Crystal; Symmetry; Theory; Vacuum level offset ΔE_vac between the two sides of an isolated layer [eV]
NbMoTe3I; Pmmn; r2SCAN+rVV10; 0.00